compound	symmetry	case	functional	remark	result
2H-moly disulfide	-	point defect Cl(S)	HSE06 hybrid DFT	shallow levels aren't counted	max. stable charge state 1 e; lower limit of the stable charge-state range 0 e
beta-Si3N4	P63/m	B on Si's site next to Ge on Si's site	HSE06 hybrid DFT	shallow levels aren't counted	max. stable charge state 0 e
rutile titanium(IV) oxide	P4_2/mnm, no. 136	Al(Ti)–Mg(Ti)	HSE06 hybrid DFT	sensitive to the host's soft mode; the host may rearrange around Al_Ti–Mg_Ti(+1); shallow levels aren't counted	max. stable charge state 1 e
monoclinic ZrO2	P21/c	Ca on Zr's site next to La on Zr's site	HSE06 hybrid DFT	the host may rearrange around Ca_Zr–La_Zr(+2); shallow levels aren't counted	max. stable charge state 2 e
zinc-blende ZnS	-	Al(Zn)–Al(Zn)	HSE06 hybrid DFT	shallow levels aren't counted	max. stable charge state 2 e; lower limit of the stable charge-state range 0 e